Simulation summary

r²SCAN gives IrPdSi in F-43m an e-ph coupling constant of 0.172 and an average distance an electron travels between collisions at 300 K of 27.89 nm.